Simulation summary

monoclinic Cu2SiS3 (Cc) / r2SCAN / unit cell volume 418.8 Å³ / number of atoms in the cell 24